Simulation summary

AgCuP2O6 (C2/c) by r²SCAN shifted to the HSE06 gap -> refractive index at 589 nm (along c) 1.74, refractive index at 589 nm (perpendicular to the bc plane) 1.76, refractive index at 589 nm (along b) 1.76
SrHgNpI6 (P312) by r²SCAN+rVV10 shifted to the HSE06 gap -> refractive index at 589 nm (across c) 2.31, refractive index at 589 nm (along c) 2.32